First-principles data

compound, symmetry, functional, result
SrPdSi2, "Cmcm, orthorhombic", DFT-r2SCAN, "plasma energy 4.88 eV; RMS Fermi velocity 6.65 ×10⁵ m/s; ρλ 14.5 ×10⁻¹⁶ Ω m²; ωp,min 3.26 eV; Drude plasma energy (maximum over directions) 5.89 eV; best-axis ρλ 10.0 ×10⁻¹⁶ Ω m²"
MnPd15Au4, "P4/mmm, tetragonal", DFT-r2SCAN, "plasma energy 5.19 eV; RMS Fermi velocity 4.13 ×10⁵ m/s; ρλ 9.75 ×10⁻¹⁶ Ω m²; ωp,min 4.92 eV; Drude plasma energy (maximum over directions) 5.31 eV; best-axis ρλ 9.32 ×10⁻¹⁶ Ω m²"
ZrTa2Ga, "Cmcm, orthorhombic", DFT-r2SCAN, "plasma energy 4.35 eV; RMS Fermi velocity 4.02 ×10⁵ m/s; ρλ 11.2 ×10⁻¹⁶ Ω m²; ωp,min 2.54 eV; Drude plasma energy (maximum over directions) 5.53 eV; best-axis ρλ 7.15 ×10⁻¹⁶ Ω m²"
LaIr3Si2, P6/mmm, DFT-r2SCAN, "plasma energy 5.43 eV; RMS Fermi velocity 8.15 ×10⁵ m/s; ρλ 14.7 ×10⁻¹⁶ Ω m²; ωp,min 3.31 eV; Drude plasma energy (maximum over directions) 8.15 eV; best-axis ρλ 7.27 ×10⁻¹⁶ Ω m²"
K2Pa2PuSe6, C2/m, r²SCAN+rVV10, "plasma energy 0.33 eV; RMS Fermi velocity 0.70 ×10⁵ m/s; ρλ 335 ×10⁻¹⁶ Ω m²; ωp,min 0.16 eV; Drude plasma energy (maximum over directions) 0.45 eV; best-axis ρλ 182 ×10⁻¹⁶ Ω m²"
SrRh3Ge2, "P6/mmm, hexagonal", DFT-r2SCAN, "plasma energy 4.71 eV; RMS Fermi velocity 6.55 ×10⁵ m/s; ρλ 15.9 ×10⁻¹⁶ Ω m²; ωp,min 2.80 eV; Drude plasma energy (maximum over directions) 7.14 eV; best-axis ρλ 7.57 ×10⁻¹⁶ Ω m²"
Ra2YbSnO6, "Fm-3m, cubic", DFT-r2SCAN, plasma energy 0.45 eV; RMS Fermi velocity 0.80 ×10⁵ m/s; ρλ 208 ×10⁻¹⁶ Ω m²
SrCa2YSe4, "P2/m, monoclinic", r²SCAN+rVV10, "plasma energy 3.33 eV; RMS Fermi velocity 6.64 ×10⁵ m/s; ρλ 29.9 ×10⁻¹⁶ Ω m²; ωp,min 3.12 eV; Drude plasma energy (maximum over directions) 3.57 eV; best-axis ρλ 26.9 ×10⁻¹⁶ Ω m²"
Ba2CaLaSe4, P2/m, r²SCAN+rVV10, "plasma energy 3.07 eV; RMS Fermi velocity 6.45 ×10⁵ m/s; ρλ 33.9 ×10⁻¹⁶ Ω m²; ωp,min 2.86 eV; Drude plasma energy (maximum over directions) 3.18 eV; best-axis ρλ 31.7 ×10⁻¹⁶ Ω m²"
Sc6AgGa3, "P21/m, monoclinic", DFT-r2SCAN, "plasma energy 1.58 eV; RMS Fermi velocity 1.67 ×10⁵ m/s; ρλ 36.0 ×10⁻¹⁶ Ω m²; ωp,min 1.42 eV; Drude plasma energy (maximum over directions) 1.78 eV; best-axis ρλ 28.9 ×10⁻¹⁶ Ω m²"
La2Ag4Zn3, "Fmmm, orthorhombic", DFT-r2SCAN, "plasma energy 3.91 eV; RMS Fermi velocity 4.97 ×10⁵ m/s; ρλ 17.0 ×10⁻¹⁶ Ω m²; ωp,min 3.59 eV; Drude plasma energy (maximum over directions) 4.24 eV; best-axis ρλ 14.4 ×10⁻¹⁶ Ω m²"
Sr3Pd2Sn7, "Cmmm, orthorhombic", DFT-r2SCAN, "plasma energy 4.42 eV; RMS Fermi velocity 6.76 ×10⁵ m/s; ρλ 17.8 ×10⁻¹⁶ Ω m²; ωp,min 2.83 eV; Drude plasma energy (maximum over directions) 5.10 eV; best-axis ρλ 13.7 ×10⁻¹⁶ Ω m²"
Mg2RhIn2, "Ibam, orthorhombic", DFT-r2SCAN, "plasma energy 4.91 eV; RMS Fermi velocity 6.34 ×10⁵ m/s; ρλ 14.0 ×10⁻¹⁶ Ω m²; ωp,min 3.77 eV; Drude plasma energy (maximum over directions) 6.20 eV; best-axis ρλ 9.58 ×10⁻¹⁶ Ω m²"
AlCr4S8, "F-43m, cubic", DFT-r2SCAN, plasma energy 0.81 eV; RMS Fermi velocity 0.75 ×10⁵ m/s; ρλ 58.7 ×10⁻¹⁶ Ω m²; spin polarisation of the current 100 %
VFe5, "P4/mmm, tetragonal", DFT-r2SCAN, "plasma energy 4.42 eV; RMS Fermi velocity 4.22 ×10⁵ m/s; ρλ 11.8 ×10⁻¹⁶ Ω m²; ωp,min 4.35 eV; Drude plasma energy (maximum over directions) 4.56 eV; best-axis ρλ 10.9 ×10⁻¹⁶ Ω m²"
CuPdSe3, P21/m, DFT-r2SCAN, "plasma energy 2.59 eV; RMS Fermi velocity 3.75 ×10⁵ m/s; ρλ 28.8 ×10⁻¹⁶ Ω m²; ωp,min 1.46 eV; Drude plasma energy (maximum over directions) 3.00 eV; best-axis ρλ 20.0 ×10⁻¹⁶ Ω m²"
Pt3Cd, Cmmm, DFT-r2SCAN, "plasma energy 6.37 eV; RMS Fermi velocity 5.55 ×10⁵ m/s; ρλ 7.28 ×10⁻¹⁶ Ω m²; ωp,min 5.48 eV; Drude plasma energy (maximum over directions) 7.57 eV; best-axis ρλ 5.19 ×10⁻¹⁶ Ω m²"
Ba2PdGaAl6, "R-3m, rhombohedral", DFT-r2SCAN, "plasma energy 3.59 eV; RMS Fermi velocity 6.39 ×10⁵ m/s; ρλ 26.9 ×10⁻¹⁶ Ω m²; ωp,min 3.20 eV; Drude plasma energy (maximum over directions) 4.27 eV; best-axis ρλ 20.0 ×10⁻¹⁶ Ω m²"
Ni5GeB2, I4/mcm, DFT-r2SCAN, "plasma energy 3.65 eV; RMS Fermi velocity 3.18 ×10⁵ m/s; ρλ 12.8 ×10⁻¹⁶ Ω m²; ωp,min 3.10 eV; Drude plasma energy (maximum over directions) 3.89 eV; best-axis ρλ 11.2 ×10⁻¹⁶ Ω m²"
La4SnPSe2, "P2/m, monoclinic", r²SCAN+rVV10, "plasma energy 3.06 eV; RMS Fermi velocity 5.91 ×10⁵ m/s; ρλ 31.1 ×10⁻¹⁶ Ω m²; ωp,min 3.02 eV; Drude plasma energy (maximum over directions) 3.13 eV; best-axis ρλ 30.7 ×10⁻¹⁶ Ω m²"
Y3Mg2Au3, "P63/mcm, hexagonal", DFT-r2SCAN, "plasma energy 2.66 eV; RMS Fermi velocity 3.10 ×10⁵ m/s; ρλ 23.4 ×10⁻¹⁶ Ω m²; ωp,min 2.60 eV; Drude plasma energy (maximum over directions) 2.78 eV; best-axis ρλ 18.9 ×10⁻¹⁶ Ω m²"
Pd2CuP, "Pnma, orthorhombic", DFT-r2SCAN, "plasma energy 3.62 eV; RMS Fermi velocity 4.44 ×10⁵ m/s; ρλ 18.0 ×10⁻¹⁶ Ω m²; ωp,min 3.02 eV; Drude plasma energy (maximum over directions) 3.90 eV; best-axis ρλ 16.0 ×10⁻¹⁶ Ω m²"
EuAcPd4, "F-43m, cubic", DFT-r2SCAN, plasma energy 3.57 eV; RMS Fermi velocity 3.88 ×10⁵ m/s; ρλ 16.0 ×10⁻¹⁶ Ω m²; spin polarisation of the current -8 %
Zn4Al3, P-1, DFT-r2SCAN, "plasma energy 11.07 eV; RMS Fermi velocity 15.8 ×10⁵ m/s; ρλ 6.56 ×10⁻¹⁶ Ω m²; ωp,min 10.36 eV; Drude plasma energy (maximum over directions) 11.50 eV; best-axis ρλ 6.12 ×10⁻¹⁶ Ω m²"